compound	space group	system	method	remark	E_form [eV]
Ca5S8Y3	R-3m	neutral nitrogen at an interstitial site (N_i), relative to the pure elements, supercell of 32 atoms	r²SCAN	doubtful	0.6
Rh3Ta4	P6/mmm	neutral tantalum antisite on the rhodium site (Ta_Rh), supercell of 28 atoms, under tantalum-rich conditions	MACE-MPA-0 (machine-learned potential)	-	-0.3